Computed values

| compound | space group | theory | conventional cell volume (4 atoms) [Å³] |
|---|---|---|---|
| trigonal Ga2PN | P3m1, trigonal | PET-OMAD-S (machine-learned potential) | 61.97 |